Calculated properties

r²SCAN gives the (001) surface of Mg3SeS2 in Immm, #71 (terminated by a half layer of MgSe, with S beneath, from the bulk band edges) a surface ionisation energy of 5.61 eV. r2SCAN+rVV10 gives the (100) surface of Ba2LaAlTe5 in Cmc21, #36 (terminated by a half layer of Ba2LaAlTe5, with Ba2LaAlTe5 beneath, from the bulk band edges) a surface ionisation energy of 4.70 eV. rev-vdW-DF2 predicts that the (010) surface of CsPdBr3 in C2/m, #12 (slab thickness = 5.4 Å) has a surface ionisation energy of 6.17 eV. r²SCAN gives the (11-20) surface of BaSr2Y6O12 in P-6, #174 (terminated by a half layer of BaSr2, with 2 O and O beneath, from the bulk band edges) a surface ionisation energy of 3.77 eV. r2SCAN+rVV10 gives the (0001) surface of Ca3Mg2Cu2Sb4 in P-3m1, #164 (Mg-terminated, with Sb beneath, from the bulk band edges) a surface ionisation energy of 2.81 eV. HSE06 predicts that the (001) surface of CaYAuTe3 in P21/m, #11 (terminated by 2 Te, with Y beneath, from the bulk band edges) has a surface ionisation energy of 4.98 eV. HSE06 predicts that the (11-20) surface of ordered ZnS0.75Te0.25 in R3m, #160 (slab thickness = 5.9 Å) has a surface ionisation energy of 6.18 eV. r2SCAN+rVV10 predicts that the (110) surface of BeCdSn2As4 in I-42m (ending in half a plane of As over BeCdAs2, from the bulk band edges) has a surface ionisation energy of 5.05 eV. r2SCAN+rVV10 predicts that the (010) surface of InSnGeAs in Pmn21, #31 has a surface ionisation energy of 4.57 eV. r2SCAN+U gives the (111) surface of double perovskite Ba2NiMoO6 in Fm-3m, #225 (terminated by a half layer of Ni, with BaO3 beneath, from the bulk band edges) a surface ionisation energy of 4.91 eV. r2SCAN+rVV10 predicts that the (101) surface of silicon ditelluride in I-42d, #122 (terminated by a half layer of Te, with Te and Si beneath, from the bulk band edges) has a surface ionisation energy of 5.63 eV. HSE06 gives the (111) surface of NiGaCr4Se8 in F-43m, #216 (terminated by a half layer of Cr, with Ni beneath, from the bulk band edges) a surface ionisation energy of 5.53 eV.